HSE run on Al3GaAsSb3 (P3m1, #156) finished: volume of the unit cell (8 atoms) = 222.0 Å³, volume per atom = 27.75 Å³
LDA run on ZrHfS2Te2 (Pm, #6) finished: volume of the conventional unit cell = 145.0 Å³, number of formula units Z = 1